Computed values

At the r2SCAN, against HSE06's band edges level, a Cu interstitial (Cu_i) in ordered Sc0.25Al0.75N (No. 31) shows a depth of the donor charge transition level from the CBM of 0.92 eV, an E_A − E_V of 4.46 eV and a depth ΔE of the deepest defect level from the closer of E_c and E_v of 0.97 eV.

According to r2SCAN, against HSE06's band edges, a Ru interstitial (Ru_i) in Hf7O16Si (No. 1) has a depth of the donor charge transition level from the CBM of 2.37 eV, a depth ΔE of the deepest defect level from the closer of E_c and E_v of 2.37 eV and an E_A − E_V of 3.89 eV.

According to r2SCAN, against HSE06's band edges, a H interstitial (H_i) in ordered Ba0.75Sr2.25BiIBr2 (No. 123) has a depth of the donor charge transition level from the CBM of 1.32 eV, an E_A − E_V of 0.26 eV, a depth ΔE of the deepest defect level from the closer of E_c and E_v of 0.26 eV and an E_f(H_i⁺, E_F = E_VBM) of 1.30 eV.

At the r2SCAN+rVV10, against HSE06's band edges level, a Mg interstitial (Mg_i) in Ag2CdS2Se2Sn (No. 5) shows a depth of the donor charge transition level from the CBM of 0.06 eV and a depth ΔE of the deepest defect level from the closer of E_c and E_v of 0.06 eV.